At the DFT (r2SCAN) level, Ba<sub>3</sub>LaN<sub>4</sub> in I4/mmm shows a unit cell volume (Z = 2) of 342.9 Å³ and a volume per atom of 21.43 Å³.
According to DFT (r2SCAN), ScNbN<sub>2</sub> in P-3m1 has a unit cell volume of 175.7 Å³ and a number of atoms in the cell of 16.
At the DFT-PBEsol level, WTiMo2C4 in Pmm2 shows a unit cell volume (8 atoms) of 82.19 Å³.
According to DFT-PBEsol, ZrNb<sub>3</sub>Ru in R3m has a unit cell volume (hexagonal axes, 15 atoms) of 256.3 Å³ and a volume per atom of 17.09 Å³.
According to r²SCAN+rVV10, HfW2Se4Te2 in P3m1 has a unit cell volume of 210.9 Å³, a number of formula units Z of 1 and a volume per atom of 23.44 Å³.
According to DFT-PBE, CoPt in Pm-3m has a unit cell volume of 27.45 Å³ and a number of atoms in the cell of 2.
At the DFT-PBEsol level, CrIr2Ru4Ti in Cmmm shows a unit cell volume of 215.9 Å³ and a number of formula units Z of 2.
According to PBE+D3, luzonite-type Ga3InP4 in P-43m has a unit cell volume of 176.6 Å³, a number of formula units Z of 1 and a volume per atom of 22.08 Å³.
According to hybrid DFT (HSE06), Ga<sub>3</sub>AlP<sub>2</sub>SbAs in P1 has a unit cell volume of 366.9 Å³, a number of formula units Z of 2 and a volume per atom of 22.93 Å³.
At the PET-OMAD-S (machine-learned potential) level, CaN2Sn in R-3m shows a unit cell volume (hexagonal axes) of 155.0 Å³ and a number of atoms in the cell of 12.
According to PET-OMat-S (machine-learned potential), Co<sub>2</sub>PtNi in P4/mmm has a unit cell volume (4 atoms) of 48.74 Å³.
According to DFT (r2SCAN), BaB<sub>2</sub>Se<sub>4</sub> in Cccm has a unit cell volume (28 atoms) of 697.2 Å³ and a volume per atom of 24.90 Å³.